Computed values

formula; space group; theory; result
Al5W; P6_322; BLYP; cell volume V (12 atoms) 191.8 Å³
Ag2CuF4; Cmmm; r2SCAN; "volume of the conventional unit cell 185.6 Å³; number of atoms in the cell 14"
Mg3Al; Pm-3m; MS0; cell volume (4 atoms) 83.24 Å³
PtSnO6C; P2_1; r2SCAN+rVV10; "unit cell volume 442.4 Å³; number of formula units Z 4"
thortveitite-type indium germanate; C2/m; HSE06; "unit cell volume 285.3 Å³; number of atoms in the cell 22"
Zn6Pd3Ta2Zr; Imm2; r2SCAN+rVV10; "cell volume 364.4 Å³; number of atoms in the cell 24"
Rh2MnS4; Fd-3m; vdW-DF2; "volume of the conventional unit cell 1083 Å³; number of atoms in the cell 56"
Al2Th2C3; Pnnm; r2SCAN; "unit-cell volume 221.2 Å³; number of formula units Z 2"
Cu2Al2S3Te; C2; PBEsol; "unit cell volume (16 atoms) 319.9 Å³; volume per atom 20.00 Å³"
Fe2Mn3SiO8; R3m; r2SCAN+U; "volume of the unit cell (hexagonal axes) 454.0 Å³; number of formula units Z 3"
NiPdIr4; Amm2; MACE-MPA-0 (machine-learned potential); "cell volume 169.0 Å³; number of atoms in the cell 12"
CsNaFe2O4; Pma2; r2SCAN; "conventional cell volume 271.5 Å³; number of formula units Z 2"